Calculated properties

| formula | symmetry | functional | valence band effective density of states Nv at 300 K [per cm³] | energy offset ΔE to the next same-spin valence band [eV] | absolute energy difference between the majority- and minority-spin VBMs [eV] |
|---|---|---|---|---|---|
| Ba3Mo2O2(PO4)4 | No. 2 | r2SCAN+U | 3.3e+20 | 0.01 | 1.06 |